First-principles data

Calculations on BaCa2Ti2H14 in I4/mmm, No. 139 (absolute temperature 600 K) with r²SCAN yield a cubic anharmonic force as a percentage of the harmonic force at classical thermal displacements of 23, a % of heat-carrying phonon scattering from 4ph processes of 13 and a tunnelling contribution as a percentage of thermal conductivity of 12.
Calculations on KNaThF6 in P-3, No. 147 (absolute temperature 300 K) with r²SCAN yield a cubic anharmonic force as a percentage of the harmonic force at classical thermal displacements of 20, a % of heat-carrying phonon scattering from 4ph processes of 12 and a tunnelling contribution as a percentage of thermal conductivity of 31.